Crystal  Space group  Functional  Result
Fr3CoO3  P21/m  r2SCAN+U+rVV10  computed band gap 2.21 eV
monoclinic C2H4K2N2O5  No. 14  r2SCAN+rVV10  electrons per atom (filled shells, K 3p) 6.0; band centre from the valence band top (filled shells, K 3p) -12.09 eV; electrons per atom (filled shells, C 2p) 2.3; band centre from the valence band top (filled shells, C 2p) -6.39 eV; electrons per atom (filled shells, O 2p) 4.7; band centre from the valence band top (filled shells, O 2p) -3.54 eV
LaRh3As  I4mm  r2SCAN  interband ε2 (3 eV) 16; interband ε2 (5 eV) 6.7
tetragonal Al2CS  No. 122  r2SCAN  electron Frohlich coupling 0.523; electron polaron binding 39 meV; electron polaron mass 0.36 m_e; hole Frohlich coupling 0.928; hole polaron binding 69 meV